ScGeTe4 in C2/m, no. 12; r²SCAN0; magnetic moment 0.0 μB/atom
MgPo in R-3m, no. 166; r²SCAN+rVV10; magnetic moment 0.0 μB/atom